[r2SCAN] SnScLi (P63/mmc): cell volume V = 243.6 Å³, number of formula units Z = 4
[r2SCAN] ZrLi4S4 (I-42m): cell volume V = 394.2 Å³, number of formula units Z = 2